Computed values

crystal	space group	functional	CB spin-splitting coefficient α [eV Å]
calcium hexafluorotitanate	Fm-3m, no. 225	r2SCAN + SOC	0.00